Computed values

[r2SCAN meta-GGA] BaSO3 (space group Pm) (remark: signs depend on the cell's orientation): r11^el = 0.64 pm/V, r62^el = -0.45 pm/V, r31^el = 0.28 pm/V, r53^el = 0.28 pm/V, r21^el = -0.43 pm/V, r13^el = -0.10 pm/V
[r2SCAN meta-GGA] CoAs (space group Pnma): formation energy = -0.19 eV atom⁻¹; vs experiment: formation enthalpy -40.6 kJ/mol, or -0.21 eV/atom (298.15 K)
[HSE06 hybrid DFT] MgBiO3(11-20) surface (space group R-3), d_slab = 5.6 Å: conduction band minimum below the vacuum level = 4.48 eV
[r2SCAN meta-GGA] Hf6CoGa2 (space group P-62m): D_calc = 12.28 g/cm³, energy above the convex hull of competing phases = 11 meV atom⁻¹, atomization energy per atom = 5.79 eV atom⁻¹
[r2SCAN meta-GGA] TiZn2Sn (space group P4/mmm): titanium electric field gradient (Vzz) = -1.59 ×10²¹ V/m², ηQ(Ti) = 0.00, Ti NQCC (absolute value) = 9.50 MHz, highest ν_NQR(Ti) = 2.04 MHz, zinc electric field gradient (Vzz) = 4.33 ×10²¹ V/m², ηQ(Zn) = 0.70
[r2SCAN meta-GGA] antiperovskite Mn3PtN(111) surface, terminated by half a layer of N, with Mn3Pt beneath: avg. surface energy γs = 1.80 J/m², directionally averaged mean tensile surface stress f = 1.0 N/m
[HSE06 hybrid DFT] Ca2CoF6 (space group P21/c): calculated energy gap = 5.06 eV
[r²SCAN+rVV10] SbH3SO4F6 (space group P-1): density of states effective mass for electrons = 1.0 m0, electron effective density of states (Nc) at 300 K = 2.6e+19 cm⁻³, splitting between the lowest and second-lowest conduction bands = 0.53 eV, hole DOS mass mdh = 27 m0, effective DOS Nv (T = 300 K) = 3.6e+21 cm⁻³, energy separation ΔE to the next valence band = 0.00 eV
[r2SCAN meta-GGA] BaCu2Au3 (space group P6/mmm): Ba 5p orbital occupancy per atom = 6.0, band center ε_5p − EF of occupied Ba states = -13.89 eV, Cu 3d orbital occupancy per atom = 9.8, band center ε_3d − EF of occupied Cu states = -2.65 eV, Au 5d orbital occupancy per atom = 9.8, band center ε_5d − EF of occupied Au states = -4.76 eV
[HSE06 hybrid DFT] ErAgPb (space group P-62m): intrinsic σ/τ along the a axis at 300 K = 31 ×10¹⁸ per Ω m s, intrinsic σ/τ along the a axis at 600 K = 31 ×10¹⁸ per Ω m s, intrinsic σ/τ along the a axis at 900 K = 32 ×10¹⁸ per Ω m s, c-axis electrical conductivity per relaxation time σ/τ of the undoped material at 300 K = 78 ×10¹⁸ per Ω m s, c-axis electrical conductivity per relaxation time σ/τ of the undoped material at 600 K = 83 ×10¹⁸ per Ω m s, c-axis electrical conductivity per relaxation time σ/τ of the undoped material at 900 K = 90 ×10¹⁸ per Ω m s
[r2SCAN meta-GGA] Cd2Sn3O8 (space group C2/m): D_calc = 6.67 g/cm³, energy above the convex hull of competing phases = 41 meV atom⁻¹, atomization energy per atom = 4.32 eV atom⁻¹
[r²SCAN+rVV10] (NH4)2SiF6 (space group P63mc): energy above the hull (EAH) = 0.0 meV atom⁻¹, atomization energy per atom = 4.03 eV atom⁻¹, D_calc = 2.28 g/cm³; vs experiment: (NH4)2SiF6 (α, cubic, Fm-3m): density 2.011 g/cm³
[r²SCAN+U] Ca2FePtO6 (space group P2_1/c): cell volume per atom = 11.4 Å^3/atom
[r2SCAN meta-GGA] ZnBeSe2 (space group P3m1), for T = 600 K: lattice thermal conductivity (κl) along [100] = 11 W/mK, κL,b = 11 W/mK, κL along c = 8.1 W/mK
[r2SCAN meta-GGA] Ba3Pd3In (space group Cmcm): imaginary part of the interband dielectric function at 0.5 eV = 73, imaginary part of the interband dielectric function at 0.75 eV = 39, imaginary part of the interband dielectric function at 1 eV = 27, imaginary part of the interband dielectric function at 1.25 eV = 20, imaginary part of the interband dielectric function at 1.5 eV = 15, imaginary part of the interband dielectric function at 2 eV = 11
[r²SCAN + SOC] ZnBe3Te4 (space group P-43m), electrons as charge carriers: 900 K Seebeck coefficient when doped to 1e+18 carriers per cubic centimeter = -643 μV/K, 900 K Seebeck coefficient when doped to 1e+19 carriers per cubic centimeter = -448 μV/K, 900 K Seebeck coefficient when doped to 1e+20 carriers per cubic centimeter = -273 μV/K, 900 K Seebeck coefficient when doped to 1e+21 carriers per cubic centimeter = -125 μV/K
[MACE-MPA-0 (machine-learned potential)] SrCaPt3Zn (space group R3m), +0.75% uniaxial strain along [1-100]: lowest zone-center optical phonon frequency (negative if imaginary) = 71.84 cm-1
[r²SCAN+SOC] Ca2Zn2In (space group Immm): D(E) averaged from about 0.2 eV below to about 0.2 eV above EF = 0.431 states/eV per atom
[r2SCAN meta-GGA] Mg2NiRh (space group Fm-3m): bulk modulus = 115 GPa
[HSE06 hybrid DFT] CaAl2O4 (space group P6_3): calculated minimum direct band gap = 5.99 eV, calculated band gap in the presence of spin-orbit coupling = 5.99 eV
[r2SCAN meta-GGA] YRh2Ga5 (space group Immm): plasma frequency = 4.67 eV, rms band velocity at the Fermi level = 6.13 ×10⁵ m/s, ρλ = 14.8 ×10⁻¹⁶ Ω m², minimum plasma frequency = 4.00 eV, ωp,max = 5.10 eV, best-axis ρλ = 12.6 ×10⁻¹⁶ Ω m²
[r2SCAN meta-GGA] Ag5S2F (space group Cm): sulfur electric field gradient (Vzz) = 8.95 ×10²¹ V/m², ηQ(S) = 0.30, S NQCC (absolute value) = 15.0 MHz, highest ν_NQR(S) = 7.62 MHz, fluorine electric field gradient (Vzz) = 5.94 ×10²¹ V/m², ηQ(F) = 0.82
[r2SCAN meta-GGA] KCuPO4 (space group Cmce), for T = 600 K: median vg (heat carriers, highest-κ direction) = 2.3 km s⁻¹, median phonon lifetime (heat-carrying modes, κ_max direction) = 2.1 ps
[WC] HfSnS4 (space group Imma): formation energy = -0.96 eV atom⁻¹